First-principles data

CuCrP2Se6 [P21/c]; r²SCAN+rVV10; unit cell volume (40 atoms): 918.4 Å³
trigonal Ge2PbSi [No. 156]; PBEsol; unit-cell volume (Z = 1): 103.3 Å³
orthorhombic Hf2O6Pd [No. 19]; r2SCAN; volume of the unit cell (Z = 4): 426.6 Å³; volume per atom: 11.85 Å³
alpha-cristobalite SiO2 [P43212]; non-SCC DFTB (tight binding); unit cell volume (12 atoms): 162.2 Å³